DFT results

## a-Si₀.₆₄C₀.₁N₀.₂₆ (2.445 g/cc)
r2SCAN+rVV10 results
remark: a learned potential made the glass
pressure: -4.8 GPa